| Formula | Space group | Theory | Remark | Result |
|---|---|---|---|---|
| wurtz-stannite AgCd2GaS4 | - | r2SCAN+rVV10 | - | flatness of the equilibrium shape 1; share of the equilibrium shape on its main form of face 43 %; mean surface energy of the equilibrium shape 0.56 J/m²; formation energy of a 5 nm particle -0.596 eV per atom |
| rhombohedral Al2Se6Zn3 | R3 | r2SCAN+rVV10 | with most of the surface rearranged | flatness of the equilibrium shape 1; share of the equilibrium shape on its main form of face 29 % |